the study of adsorption in HSE06 (starting from r²SCAN+rVV10's structures) predicts that the (10-10) surface of KSnSb (P63mc) has an adsorption energy of CO by HSE06 of -0.12 eV.